MgRh3 [I4/mmm]; DFT (r2SCAN); main component V_zz of the EFG tensor at Mg 0.09 ×10²¹ V/m²; quadrupole asymmetry parameter for magnesium 0.00; magnitude of C_Q(Mg) 0.416 MHz; highest nuclear quadrupole resonance frequency of magnesium 0.125 MHz